r2SCAN+U predicts that tetragonal CrMnCuO4 in No. 91 has a unit cell volume of 287.8 Å³ and a number of atoms in the cell of 28.
PBEsol predicts that tetragonal IrCu2Nb in No. 123 has a unit cell volume of 54.83 Å³, a number of formula units Z of 1 and a volume per atom of 13.71 Å³.
PET-OMat-S (machine-learned potential) gives hexagonal PdCaSb in No. 194 a unit cell volume of 149.5 Å³ and a number of formula units Z of 2.
LDA predicts that tetragonal Ga3As2Sb in No. 119 has a unit cell volume of 288.2 Å³ and a number of formula units Z of 2.
r2SCAN+rVV10 gives monoclinic Sc4NI5 in No. 12 a unit cell volume of 544.0 Å³ and a number of atoms in the cell of 20.
r²SCAN predicts that NiH in Fm-3m has a unit cell volume (Z = 4) of 49.84 Å³.
r2SCANh predicts that monoclinic Ti2HfO6 in No. 12 has a unit cell volume (Z = 2) of 205.2 Å³ and a volume per atom of 11.40 Å³.
rev-vdW-DF2 gives NbW3S7Se in Cm a unit cell volume (24 atoms) of 442.7 Å³.
r2SCAN+rVV10 predicts that cubic RhNbGe in No. 216 has a unit cell volume (Z = 4) of 208.0 Å³.
PBEsol gives Ta5MoSi8 in Amm2 a unit cell volume of 412.5 Å³ and a number of formula units Z of 2.
PBEsol predicts that tetragonal TiZr2HfO8 in No. 82 has a unit cell volume of 260.1 Å³ and a number of formula units Z of 2.
PBE gives rhombohedral Al6GaAs7 in No. 160 a unit cell volume (hexagonal axes, 42 atoms) of 990.2 Å³.
r²SCAN gives CaAlAsO in P63mc a unit cell volume of 148.3 Å³, a number of formula units Z of 2 and a volume per atom of 18.54 Å³.
r2SCAN+rVV10 gives trigonal VNbS3 in No. 147 a unit cell volume (Z = 12) of 1039 Å³.
MACE-MPA-0 (machine-learned potential) gives CdSn4Te5 in I4 a unit cell volume of 639.5 Å³, a number of atoms in the cell of 20 and a volume per atom of 31.98 Å³.
PBEsol gives ZrTi2N3 in P-3m1 a unit cell volume (6 atoms) of 60.86 Å³ and a volume per atom of 10.14 Å³.